{"compound": "TeSe2", "space_group": "C2, #5", "system": "at 600 K", "method": "r2SCAN+rVV10", "third-order force as a percentage of the second-order force for classical thermal displacements": 29, "four-phonon percentage of the total scattering rate of heat-carrying phonons": 14, "percentage of κ_lat carried by phonon coherences": 7}